First-principles data

CrBeC2 in I-42d, #122 by DFT-r2SCAN -> density 3.61 g/cm³, energy above competing phases 774 meV/atom, cohesive energy 4.96 eV/atom, states at Fermi level 0.04 per eV per atom
amorphous In92Mg8 oxide by r2SCAN+rVV10 (remark: a learned potential made the glass) -> density 6.711 g/cm³, Young's modulus 115.047 GPa, mean coordination of the cations 5.560, mean bond length 2.153 Å, formation energy -1.854 eV/atom
Cs6MnO4 in P63mc by r2SCAN+U -> density 5.26 g/cm³, energy above competing phases 68 meV/atom
Mg2CdTe3 in Cc by r2SCAN+rVV10 -> density 4.45 g/cm³, energy above competing phases 2 meV/atom, cohesive energy 2.92 eV/atom
TlCuHfTe3 in Cmcm, #63 by r2SCAN+rVV10 -> density 8.28 g/cm³, energy above competing phases -6 meV/atom, cohesive energy 4.07 eV/atom
a-Al2O3-B2O3 (molar ratio 77:23) by r2SCAN+rVV10 (remark: a learned potential made the glass) -> density 2.936 g/cm³, Young's modulus 139.170 GPa, mean coordination of the cations 4.346, mean bond length 1.748 Å, formation energy -3.046 eV/atom
Ga2SiS in I-42d, #122 by DFT-r2SCAN -> density 3.85 g/cm³, energy above competing phases 51 meV/atom, cohesive energy 3.66 eV/atom
manganese silicon nitride (MnSiN2) in Pna21, #33 by DFT-r2SCAN -> density 4.31 g/cm³, energy above competing phases 7 meV/atom, cohesive energy 5.40 eV/atom; vs measured: density 4.22 g/cm³ (β-NaFeO2 type, directly measured, not X-ray)
AsS2 in C2/m, #12 by r2SCAN+rVV10 -> density 3.58 g/cm³, energy above competing phases 59 meV/atom, cohesive energy 3.16 eV/atom
Na2Mg3Pb2 in Pmma, #51 by DFT-r2SCAN -> density 4.43 g/cm³, energy above competing phases 88 meV/atom, cohesive energy 1.98 eV/atom, states at Fermi level 0.12 per eV per atom
HoCoGa3Ge in I4/mmm, #139 by r2SCAN+rVV10 -> density 8.53 g/cm³, energy above competing phases 125 meV/atom, states at Fermi level 0.34 per eV per atom
B19 TiAu martensite by DFT-r2SCAN -> density 12.06 g/cm³, energy above competing phases -23 meV/atom, cohesive energy 4.53 eV/atom, states at Fermi level 0.76 per eV per atom
Zn2GeP2Se in I-4m2, #119 by DFT-r2SCAN -> density 4.58 g/cm³, energy above competing phases 29 meV/atom, cohesive energy 3.13 eV/atom
SmCu4Be in P-6m2 by DFT-r2SCAN -> density 7.99 g/cm³, energy above competing phases 42 meV/atom, states at Fermi level 0.62 per eV per atom
Ca3Ag4Si3 in Pmc21, #26 by DFT-r2SCAN -> density 4.90 g/cm³, energy above competing phases 25 meV/atom, cohesive energy 3.55 eV/atom, states at Fermi level 0.25 per eV per atom
MgCd2ZnSe4 in R3m, #160 by DFT-HSE06 -> density 4.873 g/cm³, mean distance to the nearest neighbour 2.566 Å, lattice constant a 4.228 Å, lattice constant c 41.64 Å, mean distance from the Se site to its 4 nearest neighbours 2.595 Å
a-Al2O3-La2O3 (molar ratio 95:5) by r2SCAN+rVV10 (remark: a learned potential made the glass) -> density 3.40 g/cm³
a-Al2O3–La2O3–HfO2 (70.1 mol% Al2O3, 16.8 mol% La2O3, 13.1 mol% HfO2) by r2SCAN+rVV10 (remark: a learned potential made the glass) -> density 4.47 g/cm³
wurtzite AlN in P63mc by DFT-r2SCAN -> density 3.28 g/cm³, energy above competing phases -1634 meV/atom, cohesive energy 5.83 eV/atom; vs measured: density 3.255 g/cm³ (hexagonal, 298 K), cohesive energy 5.81 eV per atom (wurtzite)
Co8H in R-3m, #166 by DFT-r2SCAN -> density 8.79 g/cm³, cohesive energy 4.43 eV/atom, states at Fermi level 0.56 per eV per atom
C14 ScFe2 in P63/mmc, #194 by DFT-r2SCAN -> density 5.93 g/cm³, energy above competing phases 18 meV/atom, cohesive energy 4.60 eV/atom, states at Fermi level 0.69 per eV per atom
La3Cu2 in I4/mmm by DFT-r2SCAN -> density 6.70 g/cm³, energy above competing phases 45 meV/atom, cohesive energy 4.01 eV/atom, states at Fermi level 0.88 per eV per atom
magnesium metaborate (MgB2O4) in I41/acd, #142 by DFT-r2SCAN -> density 1.73 g/cm³, energy above competing phases 150 meV/atom, cohesive energy 6.25 eV/atom
a-Si0.79Al0.21O1.05N0.56 by a learned potential -> density 2.672 g/cm³, number density 80.018 atoms/nm³, mean coordination of the cations 4.029